Computed values

| formula | symmetry | system | method | remark | result | experimental value |
|---|---|---|---|---|---|---|
| GdAlH₆ | R3̄m, no. 166 | - | PET-OMat-S (machine-learned potential) | - | shear modulus (Hill average) 47.64 GPa; Young's modulus (Hill average) 115.6 GPa; elastic constant C11 129.8 GPa; elastic constant C12 25.76 GPa; elastic constant C13 21.22 GPa; elastic constant C33 226.4 GPa | - |
| Mn₂Ni₃As | R3̄m, no. 166 | - | r2SCAN | - | reflectance (450 nm) 46 %; reflectance (550 nm) 56 %; reflectance (633 nm) 60 %; reflectance (650 nm) 60 % | - |
| NbFe₃B₂ | Cmmm, no. 65 | - | r2SCAN | - | site moments (Nb) -0.21 μB; site moments (B) -0.04 μB | - |
| BaSiB₂Se₆ | P1, no. 1 | - | r2SCAN | signs depend on the cell's orientation | Pockels coefficient (r22) 3.07 pm/V; Pockels coefficient (r11) 2.20 pm/V; Pockels coefficient (r33) 1.85 pm/V; Pockels coefficient (r13) 1.49 pm/V; Pockels coefficient (r53) -1.48 pm/V; Pockels coefficient (r31) -1.28 pm/V | - |
| ordered Rb₀.₅Na₀.₅CaP | P4mm, no. 99 | - | PBEsol | - | lowest optical phonon at the zone centre (negative if imaginary) 23.20 cm⁻¹ | - |
| AgPdF₃ | P2₁/m, no. 11 | - | r2SCAN | without LO-TO splitting | highest zone-center phonon 513 cm-1 | - |
| Sc₅Pd₄Ga | P4/mmm, no. 123 | - | r2SCAN | - | states at the Fermi level per eV per atom of its element (Sc 3d) 0.70; states at the Fermi level per eV per atom of its element (Pd 4d) 0.20; states at the Fermi level per eV per atom of its element (Ga 4s) 0.026; states at the Fermi level per eV per atom of its element (Ga 4p) 0.24 | - |
| LiCaBrCl₂ | P2₁/m, no. 11 | - | r²SCAN+rVV10 | - | energy above hull 47 meV/atom; cohesive energy 3.92 eV/atom; density 2.52 g/cm³ | - |
| Ca₃SnS₄ | P4/mmm, no. 123 | - | HSE06 | - | electronic permittivity 8.40; refractive index 2.90; birefringence 0.739; reflectance below the gap 0.237; electronic polarisability 32.0 Å³ per formula unit | - |
| Ti₄GaC₂S | P6̄m2, no. 187 | - | r2SCAN | - | formation energy -1.17 eV/atom | - |
| scandium orthovanadate | Cmcm, no. 63 | fluorine at the oxygen position (F_O), Wyckoff site 8f, x = 0, y = 0.24, z = 0.04 | r²SCAN with HSE06 band edges | further charges may be stable | transition level above valence band (+1/0) 3.35 eV; transition level below conduction band (+1/0) 1.28 eV | - |
| BaYAgSe₃ | Cmcm, no. 63 | yttrium-on-barium antisite (Y_Ba) | HSE06 | - | transition level above valence band (+1/0) 2.03 eV; transition level below conduction band (+1/0) 0.04 eV | - |
| Ba₂BN₂F | Pnma, no. 62 | nitrogen vacancy (V_N), 4c position, (x, y, z) = (0.31, 0.25, 0.74), growth chemical potentials minimizing the defect's E_form | r²SCAN with HSE06 band edges | - | formation energy with Fermi level at valence band top (charge +1) -1.75 eV | - |
| Pb₃Ge₁₀Te₁₀S₃ | R3, no. 146 | temperature: 300 | r²SCAN+rVV10 | - | lattice thermal conductivity in its best direction at 300 K by the Boltzmann equation in r2SCAN 0.98 W/(m K); mean lattice thermal conductivity with one isotope of each element at 300 K by the Boltzmann equation in r2SCAN 0.85 W/(m K); share of the heat-carrying phonons' scattering that is by four-phonon collisions at 300 K by the Boltzmann equation in r2SCAN 7.6 %; free path beyond which half of the heat is carried at 300 K by the Boltzmann equation in r2SCAN 26.5 nm; lattice thermal conductivity along a at 300 K by the Boltzmann equation in r2SCAN 0.98 W/(m K); lattice thermal conductivity along b at 300 K by the Boltzmann equation in r2SCAN 0.98 W/(m K) | - |
| Cs₂NaTa₃O₉ | P3̄m1, no. 164 | - | PBEsol | - | formation energy -2.57 eV/atom | - |
| ScCu₂In₃ | P6/mmm, no. 191 | - | PET-OMat-S (machine-learned potential) | - | elastic constant C44 28.28 GPa; Poisson's ratio (Hill average) 0.323; longitudinal speed of sound in a polycrystal 3.987 km/s; transverse speed of sound in a polycrystal 2.037 km/s; elastic Debye temperature 248.8 K | - |
| Sc₂Si₂O₇(110)/tetragonal GeO₂(100) heterostructure | - | - | r²SCAN+rVV10 with HSE06 band edges | - | valence offset (film less substrate) 0.06 eV; conduction offset (film less substrate) 2.70 eV | - |
| Sr₂Zn₄Ga₃Sn | P4̄m2, no. 115 | at p = 4 GPa | PET-MAD-S 1.6 (machine-learned potential) | - | volume 19.7 Å³/atom | - |
| RbPb₂VCl₈ | P2/m, no. 10 | - | HSE06 | - | computed least direct gap 2.86 eV; computed band gap with spin-orbit coupling 2.86 eV | - |
| chalcopyrite copper indium selenide | I4̄2d, no. 122 | - | DD-RSH-CAM | - | computed band gap by DD-RSH-CAM 1.33 eV | band gap 1.04 eV (chalcopyrite, 300 K) |
| dinickel phosphide | I4/mcm, no. 140 | same cell size and shape as Ni₂B | BLYP | - | density of states within about 0.2 eV of the Fermi level 0.292 states/eV per atom | - |
| CeMgTcN₃ | P2₁/m, no. 11 | - | r²SCAN + spin-orbit coupling | - | valence spin splitting 0.00 meV; valence spin splitting coefficient α 0.00 eV Å; conduction spin splitting 0.00 meV; conduction spin splitting coefficient α 0.00 eV Å | - |
| zinc blende gallium(III) phosphide | - | magnesium interstitial migration, q=+2 | r2SCAN | - | migration barrier (in all three dimensions) 1.03 eV | - |
| Ca₃Pd₇Ag₂ | R3̄m, no. 166 | - | r2SCAN | - | mean Bader charge (Ca) 1.42 e; mean Bader charge (Pd) -0.56 e; mean Bader charge (Ag) -0.17 e | - |
| Cs₃As₂Cl₉ | P3̄m1, no. 164 | - | r²SCAN+rVV10 | - | nearest neighbours (As–Cl) 2.34 Å; nearest neighbours (Cs–Cl) 3.58 Å | - |
| K2NiF4-type dibarium stannate | - | biaxially strained by +0.8% in the (001) plane | r2SCAN | - | strain normal to the (001) plane -0.558 % | - |
| digallium pentatelluride | I4/m, no. 87 | hydrogen interstitial (Hᵢ), at the defect's most favorable μ limit | r²SCAN+rVV10 with HSE06 band edges | further charges may be stable | formation energy with Fermi level at valence band top (charge +1) 0.72 eV; formation energy with Fermi level at valence band top (charge 0) 2.23 eV | - |
| calcium zirconium oxide | R3c, no. 161 | - | SevenNet-0+D3(BJ) (machine-learned potential) | - | lowest optical phonon at the zone centre (negative if imaginary) 170.8 cm⁻¹ | - |
| NiUO4 | Imma | at 300 K | r²SCAN+U | - | cubic forces at classical thermal displacements percent of harmonic 14; four phonon percent of heat carrying phonons scattering 7; tunnelling percent of conductivity 7 | - |
| ordered Zr₀.₅Ti₀.₅Cr₂ | P3̄m1, no. 164 | - | r2SCAN | - | plasma frequency 2.50 eV; rms Fermi velocity 2.33 ×10⁵ m/s; resistivity times mean free path 19.4 ×10⁻¹⁶ Ω m²; lowest plasma frequency 2.42 eV; highest plasma frequency 2.65 eV; resistivity times mean free path along best axis 17.6 ×10⁻¹⁶ Ω m² | - |
| Na₂V₃O₇ | P3̄, no. 147 | - | r²SCAN+U | - | computed band gap 2.07 eV | - |
| vanadium diantimonide | Fddd, no. 70 | - | r2SCAN | - | formation energy -0.04 eV/atom | - |